Formula; Symmetry; Case; Functional; Tensile surface stress averaged over directions [N/m]
TbCrO4; I41/amd; (101) surface, ending in O over CrO and O; r2SCAN; 0.5